r²SCAN+rVV10 predicts that a (110) slab of Be<sub>2</sub>PoTe (I-42d, tetragonal) has a surface semilocal ionization energy of 5.03 eV and a surface electron affinity χ from a semilocal functional of 3.15 eV. r²SCAN+rVV10 gives the (001) surface of Hg3BeTe4 (I-42m) (against: water) (remark: about 0.5 eV more on a face of like energy) a surface semilocal ionization energy of 4.83 eV and a surface electron affinity χ from a semilocal functional of 4.24 eV.